Calculated properties

Q: What does r2SCAN give for an Al substitutional on Ge (site 2 of 5) in Sn6Ge5Si in P3m1, trigonal (on 1 of 15 sublattice sites)?
A: The N(E) within ~0.4 eV of EF is 0.097 states/eV per atom.

Q: What does v2-sregTM give for NiCu2 in P-3m1, trigonal?
A: The N(E) within ~0.4 eV of EF is 0.674 states/eV per atom.

Q: What does LDA give for In2PAs in P-3m1 (P-3m1 order with 25% unlike pairs)?
A: The N(E) within ~0.4 eV of EF is 0.415 states/eV per atom.

Task: estimate the LDA result for Bi substituting for Te in Cu2Te in C2/m (1 in 8).
Answer: N(E) within ~0.4 eV of EF 0.268 states/eV per atom

Task: estimate the PBEsol result for an Ir substitutional on Rh in MgZnRhO4 in Imma, orthorhombic (on 1 of 4 sublattice sites).
Answer: N(E) within ~0.4 eV of EF 0.536 states/eV per atom, spin polarization near EF -10.67 %, net spin magnetization integrated over the cell 1.691 μB and largest on-site spin moment 0.555 μB

Q: What does PBEsol give for As substituting for Ge in Ta3GeN in Cmcm (1 in 6)?
A: The N(E) within ~0.4 eV of EF is 0.450 states/eV per atom.

Q: What does r2SCAN give for Ba3Sc2ZrS9 in P-3m1, trigonal?
A: The N(E) within ~0.4 eV of EF is 0.551 states/eV per atom and the highest zone-center phonon frequency of the computed cell is 417.6 1/cm.

Q: What does r2SCAN give for Mo3Rh in Pm-3n, cubic?
A: The N(E) within ~0.4 eV of EF is 1.140 states/eV per atom.